Computed values

Q: What does HISS give for Ag4Sn (I4/m)?
A: The cell volume V (10 atoms) is 186.9 Å³.

Q: What does DFT-PBEsol give for guyanaite (CrO(OH)) (No. 31)?
A: The volume of the unit cell (8 atoms) is 60.40 Å³ and the volume per atom is 7.550 Å³.

Task: estimate the DFT-r2SCAN result for Fe2RhIr6 (P-1).
Answer: unit-cell volume 123.8 Å³, number of formula units Z 1 and volume per atom 13.75 Å³

Q: What does DFT-r2SCAN give for Li₂LaCu₄ (No. 139)?
A: The unit cell volume (Z = 2) is 223.9 Å³ and the volume per atom is 15.99 Å³.

Task: estimate the vdW-DF3-opt2 result for ZnAlSbSe (No. 160).
Answer: unit-cell volume (hexagonal axes) 315.4 Å³ and number of formula units Z 3

Q: What does DFT-r2SCAN give for CdSnO₃ (No. 155)?
A: The unit cell volume (hexagonal axes, Z = 6) is 386.7 Å³.

Task: estimate the r2SCAN+U result for BaMoO₃ (No. 15).
Answer: cell volume 846.0 Å³ and number of atoms in the cell 60

Q: What does DFT-r2SCAN give for Fe₆Ga (No. 166)?
A: The volume of the conventional unit cell (hexagonal axes, Z = 3) is 250.3 Å³.

Q: What does WC give for Hf₃Ta₅N₈ (No. 38)?
A: The cell volume is 347.1 Å³ and the number of atoms in the cell is 32.

Task: estimate the DFT-r2SCAN result for YCu₅In₇ (No. 44).
Answer: unit cell volume 483.6 Å³ and number of atoms in the cell 26

Q: What does AM05+U give for MgYIr₄ (No. 216)?
A: The unit cell volume is 403.9 Å³ and the number of formula units Z is 4.

Task: estimate the revPBE result for CdI2-type CoI₂ (remark: it relaxed far from the starting structure).
Answer: volume of the unit cell 134.9 Å³ and number of atoms in the cell 3